DFT results

| Formula | Functional | Spin moment per U atom [μ_B] |
|---|---|---|
| rock salt UO | vdW-DF3-opt2 | 1.52 |